At the r²SCAN level, orthorhombic MoW₃ in Cmcm shows a g(EF) of 0.40 per eV per atom.
According to r²SCAN, NH4BAsO4F in Cc (remark: signs depend on the cell's orientation) has a second-order nonlinear coefficient d12 of -1.30 pm/V, a second-order nonlinear coefficient d32 of 0.80 pm/V, a second-order nonlinear coefficient d13 of 0.74 pm/V, a second-order nonlinear coefficient d31 of 0.56 pm/V, a second-order nonlinear coefficient d11 of -0.48 pm/V and a second-order nonlinear coefficient d33 of 0.26 pm/V.
At the r2SCAN+rVV10 level, I4/mcm Ni2B(110) on Fm-3m MgO(100) shows a shortest distance across the interface of 2.13 Å and an interface dipole Δ of 1.98 eV.
At the r²SCAN level, cubic GaMn₃N in Pm-3m shows an enthalpy of formation of -0.41 eV atom⁻¹.
At the r2SCAN+rVV10 level, monoclinic CsGeORbS₂ in C2/m shows an average Cs Bader charge of 0.83 e, an average Rb Bader charge of 0.83 e, an average Ge Bader charge of 1.83 e, an average O Bader charge of -1.30 e and an average S Bader charge of -1.09 e.
According to LDA, tetragonal AlMgZr₂ in P4/mmm has a Debye characteristic temperature from elastic data of 369.0 K.
At the r2SCAN + SOC level, monoclinic BF₄H₅O₂ in P2₁/c shows a VB spin splitting of 0.00 meV, a valence-band spin-splitting coefficient α of 0.00 eV Å, a spin-splitting energy ΔE (CB) of 0.00 meV and a spin-splitting coefficient αCB of 0.00 eV Å.
At the r2SCAN + SOC level, orthorhombic Te₅Zr in Cmcm (remark: The undoped crystal's own electrons and holes change the coefficient by 10 μV/K or more up to 10¹⁹ per cm³ at 300 K, up to 10²⁰ at 600 K and up to 10²⁰ at 900 K, and the second set's often at heavier doping and lower temperature too. Those values, of which some even have their sign reversed, hang on the gap, and on giving electrons and holes the same relaxation time. r2SCAN usually makes a gap too narrow. HSE06 gives these bands a gap of 0.07 eV) shows a 600 K conductivity-to-relaxation-time ratio (undoped) of 7.9 ×10¹⁸ per Ω m s and a 900 K conductivity-to-relaxation-time ratio (undoped) of 18 ×10¹⁸ per Ω m s.
According to r2SCAN+rVV10 with HSE06 band edges, Te-site N in monoclinic Mg₂SeTe in Cm (2a site (0.67, 0, 0.53), most favorable growth conditions for the defect) (remark: further charges may be stable) has a formation energy at the VBM for charge state 0 of 2.43 eV and a formation energy at the VBM for charge state -1 of 3.02 eV.
At the r2SCAN with HSE06 band edges level, P on the Zn site in trigonal Mg₂P₂Zn in P3m1 (under the most favorable growth conditions for the defect) shows a formation energy at the VBM for charge state +3 of 0.99 eV, a formation energy at the VBM for charge state +2 of 1.70 eV, a formation energy at the VBM for charge state +1 of 1.57 eV, a formation energy at the VBM for charge state 0 of 2.50 eV, a formation energy at the VBM for charge state -1 of 3.23 eV and a formation energy at the VBM for charge state -2 of 4.10 eV.
According to r2SCAN+rVV10, Nb3Se2 in I4/mmm has a shear modulus of 46 GPa and an elastic modulus (E) of 116 GPa.
At the r²SCAN level, monoclinic InO₆Sr₂Te in P2₁/c shows a Sr-site Vzz of -4.61 ×10²¹ V/m², a ηQ(Sr) of 0.40, an unsigned quadrupole coupling constant (QCC) of Sr of 34.0 MHz, a Sr NQR frequency ν_NQR (highest line) of 5.60 MHz, an In-site Vzz of 1.06 ×10²¹ V/m² and a ηQ(In) of 0.33.
According to r²SCAN, RbLaTa2O7 in P4/mmm has an enthalpy of formation of -3.21 eV atom⁻¹.
According to r2SCAN+rVV10, monoclinic TaTe₃V in C2/m has an enthalpy of formation of -0.42 eV atom⁻¹.
At the r2SCAN+rVV10 level, monoclinic Ba₃Bi₄Pd₂ in C2/m shows an elastic stiffness constant C11 of 66.1 GPa, an elastic stiffness constant C12 of 27.3 GPa, an elastic stiffness constant C13 of 28.1 GPa, an elastic stiffness constant C22 of 99.5 GPa, an elastic stiffness constant C23 of 36.7 GPa and an elastic stiffness constant C33 of 66.0 GPa.
At the r²SCAN level, orthorhombic RhSc₄Zn₃ in Pmmm shows an average Bader volume of Sc of 11.7 Å^3, an average Bader volume of Rh of 26.8 Å^3 and an average Bader volume of Zn of 23.4 Å^3.